Calculated properties

formula; symmetry; case; method; result
Y₃RuIr₂In₂Sn; Amm2, #38; -; r²SCAN; "lightness (L*) 74; CIELAB a* 6; b* -3; CIELAB chroma C* 6"
Sc2ZrCu9; R-3m; -; r²SCAN; "magnitude of C_Q(Zr) 23.2 MHz; frequency of the uppermost Zr NQR line 6.96 MHz"
ZrTiIr4Cu2; P4/mmm; 1 + 1 superlattice; r²SCAN; atomic volume 14.4 A^3/atom
zinc-blende BeS; -; -0.75% biaxial strain in the (111) plane; r²SCAN; "hole effective mass (harmonic mean over directions) 0.473 m0; E(ε) − E(0) 1.298 meV/atom; mean in-plane stress (negative in compression) -1.828 GPa"
Nb2Pt9Ag; P4/mmm; -; r²SCAN; "main component V_zz of the EFG tensor at Nb -0.05 ×10²¹ V/m²; electric field gradient asymmetry η at the niobium nucleus 0.00; magnitude of C_Q(Nb) 0.387 MHz; frequency of the uppermost Nb NQR line 0.064 MHz; main component V_zz of the EFG tensor at Ag 3.78 ×10²¹ V/m²; electric field gradient asymmetry η at the silver nucleus 0.00"
cubic diamond (C); -; C self-interstitial, in the growth that favours it most; r2SCAN with HSE06 band edges; "E_form at the VBM (q = +2) 10.47 eV; E_form at the VBM (q = +1) 10.29 eV; E_form at the VBM (q = 0) 12.19 eV; E_form at the VBM (q = -1) 15.65 eV; E_form at the VBM (q = -2) 20.89 eV"
FeCO3; C2/c; at 300 K; r2SCAN+U; "κ_L ∥ a (within one 100 nm grain) 6.5 W/m·K; lattice thermal conductivity κ_L of an individual 100 nm crystallite along the b axis 6.0 W/m·K; lattice thermal conductivity κ_L of an individual 100 nm crystallite along the c axis 5.9 W/m·K"
CuZn; C2/m, #12; -; r²SCAN; "magnitude of C_Q(Zn) 3.64 MHz; frequency of the uppermost Zn NQR line 1.03 MHz"